First-principles data

Task: estimate the HSE result for orthorhombic MnNiLaGe₂ [F222, #22] (remark: doubtful).
Answer: unit-cell volume 372.6 Å³ and number of formula units Z 4

Task: estimate the r²SCAN result for orthorhombic InBPSb [Pmm2, #25].
Answer: unit cell volume 171.3 Å³, number of atoms in the cell 8 and volume per atom 21.42 Å³

Task: estimate the GGA-PBE result for LuPt2B [P6222].
Answer: unit cell volume (Z = 3) 192.6 Å³

Task: estimate the GGA-PBE result for KI [Fm-3m].
Answer: unit cell volume 370.4 Å³ and number of formula units Z 4

Q: What does DFT-LDA give for monoclinic Al₂BaO₄ [C2, #5]?
A: The unit cell volume (Z = 4) is 401.4 Å³.

Task: estimate the r²SCAN result for tetragonal Sn₃AlNi₄TaHf₃ [P4̄2m, #111].
Answer: volume of the unit cell 215.8 Å³ and number of atoms in the cell 12

Task: estimate the PBE+U result for tetragonal SnPd₂Eu₂ [P4/mbm, #127].
Answer: volume of the unit cell (10 atoms) 250.7 Å³ and volume per atom 25.07 Å³

Q: What does HSE06+D3(BJ) give for monoclinic NbTiHfTe₆ [Cm, #8]?
A: The volume of the conventional unit cell is 470.3 Å³, the number of atoms in the cell is 18 and the volume per atom is 26.13 Å³.

Task: estimate the r2SCAN+rVV10 result for monoclinic SrSb₂ [P2₁/m, #11].
Answer: volume of the conventional unit cell 191.0 Å³, number of atoms in the cell 6 and volume per atom 31.84 Å³

Task: estimate the GGA-PBEsol result for monoclinic Ti₃O₇H₂ [C2/m, #12].
Answer: unit-cell volume (Z = 4) 550.6 Å³ and volume per atom 11.47 Å³

Q: What does r²SCAN give for PaTiAs [P4/nmm]?
A: The cell volume is 121.7 Å³, the number of atoms in the cell is 6 and the volume per atom is 20.29 Å³.

Q: What does r²SCAN give for tetragonal Ir₃RuY₂Si₄ [P4̄m2, #115]?
A: The volume of the conventional unit cell (Z = 1) is 165.9 Å³ and the volume per atom is 16.59 Å³.

Q: What does r2SCAN+D3(BJ) give for rhombohedral ScCl [R3̄m, #166]?
A: The volume of the conventional unit cell (hexagonal axes, Z = 6) is 278.4 Å³.

Q: What does GGA-PBEsol give for monoclinic Ti₂N₂O [C2/m, #12]?
A: The cell volume V (20 atoms) is 213.7 Å³.

Q: What does r²SCAN give for rhombohedral Sn₂In₂BaSb₂ [R3̄m, #166]?
A: The unit-cell volume (hexagonal axes, Z = 3) is 752.0 Å³.

Task: estimate the r²SCAN result for LiDyW2O8 [P2/c].
Answer: cell volume (Z = 2) 290.6 Å³

Task: estimate the GGA-PBEsol result for K2TaNbO6 [P4/mmm].
Answer: volume of the unit cell 126.7 Å³, number of formula units Z 1 and volume per atom 12.67 Å³

Q: What does DFT-LDA give for tetragonal perovskite TiBaO₃?
A: The cell volume (5 atoms) is 62.10 Å³ and the volume per atom is 12.42 Å³.

Task: estimate the LAK result for Hf2CAs [P63/mmc].
Answer: unit cell volume (8 atoms) 129.0 Å³

Q: What does PET-OMAD-S (machine-learned potential) give for gamma-Si₃N₄?
A: The cell volume V is 464.9 Å³, the number of atoms in the cell is 56 and the volume per atom is 8.302 Å³.

Task: estimate the HSE result for monoclinic Ni₄Y₃LaO₁₀ [Pm, #6].
Answer: cell volume (Z = 1) 212.2 Å³

Task: estimate the DFT-LDA result for monoclinic BaSeS [Cc, #9].
Answer: unit cell volume (12 atoms) 349.3 Å³ and volume per atom 29.10 Å³

Task: estimate the PET-MAD-S 1.6 (machine-learned potential) result for Ga5N2As3 [Imm2].
Answer: unit cell volume 349.9 Å³ and number of atoms in the cell 20

Task: estimate the r2SCAN+rVV10 result for RaAgF6 [P-1].
Answer: volume of the unit cell (8 atoms) 118.0 Å³